First-principles data

## Sc4Mn4PbSi3 in I4mm
r2SCAN+rVV10 results
volume of the conventional unit cell: 435.8 Å³
number of formula units Z: 2